DFT-r2SCAN predicts that Zn₂MoTi (P4/mmm, no. 123) has an interband ε2 averaged over 800–2500 nm of 33.

DFT-r2SCAN predicts that Pd₅LuAs (P4/mmm, no. 123) has an interband ε2 averaged over 800–2500 nm of 22.

DFT-r2SCAN predicts that Fe₂U₃C₅ (I4/mmm, no. 139) has an interband ε2 averaged over 800–2500 nm of 27.

DFT-r2SCAN predicts that Ti2Pt2Cu (P4/mbm) has an interband ε2 averaged over 800–2500 nm of 36.

DFT-r2SCAN predicts that Mg2Au8Zn (Immm) has an interband ε2 averaged over 800–2500 nm of 59.

DFT-r2SCAN predicts that Rh₄MgLa₂P₃ (P4̄m2, no. 115) has an interband ε2 averaged over 800–2500 nm of 29.

r2SCAN+rVV10 predicts that La4SbTe2S (P2/m) has an interband ε2 averaged over 800–2500 nm of 15.

DFT-r2SCAN gives RhMgGe₂ (Cmcm, no. 63) an interband ε2 averaged over 800–2500 nm of 29.

DFT-r2SCAN predicts that SnRh₄La₂P₃ (P4̄m2, no. 115) has an interband ε2 averaged over 800–2500 nm of 28.

DFT-r2SCAN gives Pt₆PdMo (P4/mmm, no. 123) an interband ε2 averaged over 800–2500 nm of 90.

DFT-r2SCAN gives AuMg₄Ge (P4/mmm, no. 123) an interband ε2 averaged over 800–2500 nm of 27.

DFT-r2SCAN gives ZrPd₂Sb (P6₃/mmc, no. 194) an interband ε2 averaged over 800–2500 nm of 21.